Calculated properties

chalcopyrite BeSnAs2 in I-42d
functional: AMSET without the carriers' screening of phonons (r2SCAN's bands fitted to HSE06's, with spin-orbit coupling)
Seebeck coefficient with 10¹⁹ holes per cm³ at 900 K by AMSET: 402 μV/K
rate at which polar phonons scatter holes in the pure crystal at 900 K: 41.4 per ps
share of polar phonons in the pure crystal's scattering of holes at 900 K: 88 %
conductivity with 10¹⁹ holes per cm³ at 900 K by AMSET: 113 S/cm